{"compound": "Sc₄Zn₃AgSn₄", "space_group": "Imm2, #44", "method": "HSE06", "volume of the unit cell [Å³]": 486.7, "number of atoms in the cell": 24}